formula; symmetry; method; magnetic moment [μB per atom]
LaCo2; I41/amd; r2SCAN; 0.78
zirconium orthogermanate; P-421m; PBE; 0.00